Calculated properties

Calculations on the (10-10) surface of Y2ZrRh3 (No. 164) (12.2 Å film) with r²SCAN yield a density of states within about 0.2 eV of the Fermi level of 0.566 states/eV per atom.
Calculations on Hf3S4Se2 (No. 156) with rev-vdW-DF2 (remark: doubtful: it includes the strain energy of another functional's geometry) yield an energy of formation of -1.6 eV/atom.
With r²SCAN, we obtain for Li9Al4 (C2/m) a mean interband ε2 from 800 to 2500 nm of 19.
Calculations on C15H10CsNO5 (P21) with r2SCAN+rVV10 yield an energy above hull of 180 meV/atom, a cohesive energy of 5.37 eV/atom and a density of 2.09 g/cm³.
Calculations on the (100) surface of HfVP (No. 62) (P-terminated, with V beneath) with r²SCAN yield an outer atoms move out from slab middle (P) of -0.07 Å.
With r²SCAN, we obtain for the 193Ir Mössbauer spectrum of Li4SnIrO6 (C2) an isomer shift against Ir metal (Ir) of -0.99 mm/s.
Calculations on K3ReS4 (No. 36) with r2SCAN+rVV10 yield a nearest neighbours (Re–S) of 2.22 Å and a nearest neighbours (K–S) of 3.10 Å.
Calculations on a cubic LuMg (111)/hexagonal perovskite Ba5Ta4O15 (0001) junction with r2SCAN+rVV10 (remark: this method failed a lab check: work of separation) yield a work of separation of 2.13 J/m².
With GGA-PBEsol, we obtain for neutral antisite Ta on the Ru sublattice in TaRu3 (No. 194) (24-atom cell) a density of states within about 0.4 eV of the Fermi level of 1.007 states/eV per atom.
With r²SCAN, we obtain for hexagonal dinickel phosphide an interband ε2 (0.5 eV) of 54, an interband ε2 (0.75 eV) of 30, an interband ε2 (1 eV) of 22, an interband ε2 (1.25 eV) of 23, an interband ε2 (1.5 eV) of 22 and an interband ε2 (2 eV) of 17.
Calculations on Zr4NiGa (No. 97) with r²SCAN yield a field gradient Vzz (Zr) of -8.08 ×10²¹ V/m², a field gradient's asymmetry (Zr) of 0.09, a quadrupole coupling size (Zr) of 34.4 MHz, a highest NQR line (Zr) of 10.3 MHz, a field gradient Vzz (Ga) of 5.74 ×10²¹ V/m² and a field gradient's asymmetry (Ga) of 0.00.
With r2SCAN+U+rVV10, we obtain for Hg3VS2F6 (No. 12) (at 300 K) a lattice thermal conductivity within one 100 nm grain (a) of 0.80 W/(m K), a lattice thermal conductivity within one 100 nm grain (b) of 1.1 W/(m K) and a lattice thermal conductivity within one 100 nm grain (c) of 0.70 W/(m K).
Calculations on a neutral As-site vacancy in Cs2AgAs (No. 63) (32-atom cell, from the pure elements) with SevenNet-0 (machine-learned potential) yield a defect formation energy of 1.9 eV.
Calculations on Li4NiFe3(PO4)4 (No. 6) with HSE06, on the structure from r2SCAN+U, of the electrons alone, at long wavelengths yield a birefringence of 0.009 and a refractive index of 1.713.
With r2SCAN with HSE06 band edges, we obtain for a native Se interstitial in ordered Mg0.25Zn0.75Se (No. 121) an emission width at 300 K (electron capture at charge +1) of 0.31 eV.
Calculations on the (100) surface of Y2MgFeC (No. 123) (YFeC-terminated, with YMg beneath) with r²SCAN yield a work function of 3.0 eV.
Calculations on Fr5AgSb2 (No. 166) with r2SCAN+rVV10 yield a mean Bader basin volume (Fr) of 45.4 Å³, a mean Bader basin volume (Ag) of 33.2 Å³ and a mean Bader basin volume (Sb) of 57.9 Å³.
With r2SCAN+rVV10, we obtain for C12H8CdN10S2 (No. 41) a nearest neighbours (C–H) of 1.08 Å, a nearest neighbours (C–N) of 1.18 Å, a nearest neighbours (C–S) of 1.61 Å and a nearest neighbours (Cd–N) of 2.27 Å.
With HSE06+D3, we obtain for C10H8N2S2 (No. 14) a calculated smallest direct gap of 4.005 eV.
Calculations on TaB2 on ZnO(000-1) with r²SCAN yield an interface energy of -0.85 J/m².
With r2SCAN+rVV10, we obtain for C4H6CdN8S2 (No. 14) an energy above hull of 290 meV/atom, a cohesive energy of 4.27 eV/atom and a density of 2.46 g/cm³.
Calculations on InB3N4 (No. 8) (+1% biaxial strain in the (001) plane, other dimensions held) with r²SCAN yield a mean distance to the nearest neighbour of 1.578 Å, a shortest distance from N to its first shell of neighbours of 1.473 Å and a longest distance from N to its first shell of neighbours of 1.618 Å.
Calculations on Rb2BeMnS4 (No. 70) with r2SCAN+rVV10 yield an energy above hull of 68 meV/atom, a cohesive energy of 3.80 eV/atom and a density of 2.95 g/cm³.
With HSE06, on the structure from r2SCAN+U, of the electrons alone, at long wavelengths, we obtain for Na6Cu3Ti2SnO12 (No. 12) a refractive index of 1.966 and a birefringence of 0.397.